orthorhombic Mn3Fe3Ga2 [Amm2] / PBEsol / cell volume (16 atoms): 182.5 Å³
tetragonal TiPt2Ni [I4/mmm] / BEEF-vdW / cell volume (8 atoms): 115.6 Å³
orthorhombic Ca2RuNi2 [Immm] / r²SCAN+rVV10 / cell volume: 182.9 Å³ / number of formula units Z: 2 / volume per atom: 18.29 Å³
monoclinic VClOF6 [Pm] / r²SCAN+D4 / cell volume: 135.3 Å³ / number of formula units Z: 1
trigonal Zn6S4SeTe [P3m1] / AM05 / cell volume (12 atoms): 255.4 Å³
orthorhombic W2PtIr [Amm2] / r²SCAN+SOC / cell volume (16 atoms): 242.1 Å³
orthorhombic HfVTi2N4 [Cmmm] / PET-OMAD-S (machine-learned potential) / cell volume: 153.8 Å³ / number of formula units Z: 2
tetragonal dinickel nitride [P4/mmm] / r²SCAN+rVV10 / cell volume: 27.75 Å³ / number of formula units Z: 1
tetragonal Na4AsBr [I4/mmm] / PET-OMAD-S (machine-learned potential) / cell volume (Z = 2): 338.6 Å³
monoclinic Sc2InAlN4 [P2/m] / PBEsol / cell volume: 87.05 Å³ / number of formula units Z: 1 / volume per atom: 10.88 Å³
cubic Li8S3O [Pm-3m] / PET-MAD-S 1.6 (machine-learned potential) / cell volume (12 atoms): 159.6 Å³
TiTaRuAl3 [Amm2] / PBEsol / cell volume (Z = 2): 181.8 Å³
monoclinic GaAlO3 [Cm] / MACE-MPA-0 (machine-learned potential) / cell volume: 205.6 Å³ / number of atoms in the cell: 20
zinc-blende CdTe [F-43m] / bond-order (force field) / cell volume: 272.7 Å³ / number of atoms in the cell: 8
monoclinic W3ReO12 [Cm] / PET-OMAD-S (machine-learned potential) / cell volume: 437.4 Å³ / number of formula units Z: 2 / volume per atom: 13.67 Å³
rhombohedral MgMnIn4Se8 [R3m] / r2SCAN (remark: not the ground state) / cell volume (hexagonal axes, 42 atoms): 1086 Å³ / volume per atom: 25.86 Å³